{"compound": "monoclinic Ag2 In2 S3 Te1", "space_group": "C2", "method": "r²SCAN+rVV10 and r²SCAN", "strongest Raman line [cm-1]": 267, "strongest Raman line percent of area": 30, "strongest Raman line efficiency [×10⁻⁹ per cm per sr]": 5100, "total Raman efficiency [×10⁻⁹ per cm per sr]": 17000, "mean electronic permittivity": 7.42}